First-principles data

At the r2SCAN meta-GGA level, the (100) surface of PtHgPb4 in I422 (11.3 Å film) (remark: doubtful: it includes the strain energy of another functional's geometry) shows a γ_surf of 0.4 J/m^2.